UOs2 in P63/mmc, 189Os Mössbauer spectrum
functional: r2SCAN
⟨δ⟩ relative to a ¹⁸⁹Ir Mössbauer source: -1.42 mm/s

Tm2Os3Ga10 in P4/mbm, 189Os Mössbauer spectrum
functional: r2SCAN
⟨δ⟩ relative to a ¹⁸⁹Ir Mössbauer source: 0.69 mm/s